PET-OMat-S (machine-learned potential) gives Sc3AlN4 (space group C2/m) a unit cell volume of 173.2 Å³, a number of formula units Z of 2 and a volume per atom of 10.82 Å³.

rMS-RPBEl gives PtCu (space group Pmmn) a unit cell volume of 53.61 Å³ and a number of atoms in the cell of 4.

vdW-DF3-opt1 gives TiRuCN (space group I-4m2) a unit cell volume of 155.1 Å³ and a number of atoms in the cell of 16.

DFT-r2SCAN predicts that Ba2Ag (space group Fm-3m) has a unit cell volume (12 atoms) of 534.8 Å³ and a volume per atom of 44.57 Å³.